Calculated properties

r2SCAN+rVV10 predicts that monoclinic KTl3U2Te6 (C2/m, no. 12) has an electron mass (along b) of 3.1 m_e and an electron mass (at 2° from a) of 5.0 m_e. r2SCAN+rVV10 gives triclinic CH5PO3N2 (P-1, no. 2) an electron mass (at 18° from a) of 1.4 m_e, an electron mass (at 24° from [011]) of 3.2 m_e and an electron mass (at 13° from [1−11]) of 6.0 m_e. r2SCAN+rVV10 predicts that triclinic C2H5KN3O4PS (P-1, no. 2) has an electron mass (at 12° from b) of 2.1 m_e, an electron mass (at 13° from [1−11]) of 11 m_e and an electron mass (at 25° from the normal to the bc plane) of 16 m_e. r2SCAN+rVV10 predicts that BaAg2GeSe2S2 (C2) has an electron mass (at 14° from c) of 0.37 m_e, an electron mass (along b) of 0.41 m_e and an electron mass (at 14° from the normal to the bc plane) of 0.46 m_e. r²SCAN predicts that BaMg3TiN4 (Cm) has an electron mass (along b) of 1.1 m_e, an electron mass (at 8° from c) of 1.5 m_e and an electron mass (at 8° from the normal to the bc plane) of 2.7 m_e. r²SCAN predicts that orthorhombic Tb2GeB2O8 (Pbcn, no. 60) has an electron mass (along c) of 0.62 m_e, an electron mass (along b) of 0.63 m_e and an electron mass (along a) of 0.93 m_e. r2SCAN+rVV10 predicts that Sc2Se3 (R-3m) has an electron mass (in the ab plane) of 0.61 m_e and an electron mass (along c) of 0.93 m_e. r²SCAN predicts that monoclinic CsCm2Ti2NbO10 (Cm, no. 8) has an electron mass (along b) of 0.43 m_e and an electron mass (along a) of 0.44 m_e. r²SCAN predicts that CuTa2(P2O7)3 (P21/c) has an electron mass (along b) of 7.1 m_e and an electron mass (at 9° from the normal to the bc plane) of 27 m_e. r2SCAN+rVV10 gives monoclinic C14H16N2O4 (Pc, no. 7) an electron mass (along a) of 2.2 m_e and an electron mass (along b) of 13 m_e. r²SCAN predicts that hexagonal Ba7BrClF12 (P-6, no. 174) has an electron mass (in the ab plane) of 0.80 m_e and an electron mass (along c) of 0.48 m_e. r²SCAN gives monoclinic La5Ta2O12 (C2/m, no. 12) an electron mass (along b) of 2.9 m_e and an electron mass (at 2° from c) of 8.7 m_e.